Calculated properties

LaRhHg (Cmcm) by DFT (r2SCAN) => ρλ product along the least favorable axis 23.1 ×10⁻¹⁶ Ω m²
Y$_{3}$Co$_{7}$Ga$_{2}$ (R$\bar{3}$m, No. 166) by DFT (r2SCAN) => ρλ product along the least favorable axis 31.0 ×10⁻¹⁶ Ω m²
CrFe$_{2}$Zn (Cmm2, No. 35) by DFT (r2SCAN) => ρλ product along the least favorable axis 31.6 ×10⁻¹⁶ Ω m², spin polarisation of the current 42 %
Ba$_{2}$BiZnS$_{5}$ (Cmc2$_{1}$, No. 36) by r2SCAN+rVV10 => ρλ product along the least favorable axis 68.5 ×10⁻¹⁶ Ω m²
Y2MgSn9 (P4/mmm) by DFT (r2SCAN) => ρλ product along the least favorable axis 15.7 ×10⁻¹⁶ Ω m²
Y$_{6}$RhSe$_{3}$S$_{2}$ (C2/m, No. 12) by DFT (r2SCAN) => ρλ product along the least favorable axis 40.0 ×10⁻¹⁶ Ω m²
Zr$_{5}$Fe$_{4}$Zn (P4/mmm, No. 123) by DFT (r2SCAN) => ρλ product along the least favorable axis 45.0 ×10⁻¹⁶ Ω m²
Ti$_{2}$V$_{2}$Mo$_{3}$ (R$\bar{3}$m, No. 166) by DFT (r2SCAN) => ρλ product along the least favorable axis 10.6 ×10⁻¹⁶ Ω m², spin polarisation of the current 20 %
MnPd$_{6}$Al$_{5}$ (Cmmm, No. 65) by DFT (r2SCAN) => ρλ product along the least favorable axis 13.8 ×10⁻¹⁶ Ω m²
ordered CaPdGa$_{0.5}$Al$_{0.5}$ (Ibam, No. 72) by DFT (r2SCAN) => ρλ product along the least favorable axis 41.6 ×10⁻¹⁶ Ω m²
HfZr$_{2}$Fe$_{3}$ (P4/mmm, No. 123) by DFT (r2SCAN) => ρλ product along the least favorable axis 29.7 ×10⁻¹⁶ Ω m²
V$_{2}$PdPt$_{3}$ (Pmm2, No. 25) by DFT (r2SCAN) => ρλ product along the least favorable axis 26.0 ×10⁻¹⁶ Ω m²
TiNbTe$_{4}$ (C2/m, No. 12) by r2SCAN+rVV10 => ρλ product along the least favorable axis 70.9 ×10⁻¹⁶ Ω m²
AgCu$_{2}$Se$_{3}$ (Cc, No. 9) by DFT (r2SCAN) => ρλ product along the least favorable axis 16.0 ×10⁻¹⁶ Ω m²
Ba2Mg12Ag5 (R-3m) by DFT (r2SCAN) => ρλ product along the least favorable axis 26.4 ×10⁻¹⁶ Ω m²
ordered Cr$_{2}$Ga$_{0.5}$Al$_{0.5}$ (P4/mmm, No. 123) by DFT (r2SCAN) => ρλ product along the least favorable axis 197 ×10⁻¹⁶ Ω m², spin polarisation of the current -35 %